First-principles data

crystal; symmetry; case; theory; remark; binding energy of one added B atom [eV]
akimotoite (magnesium metasilicate); R-3, rhombohedral; B_i center; r2SCAN; with the framework broken; -6.62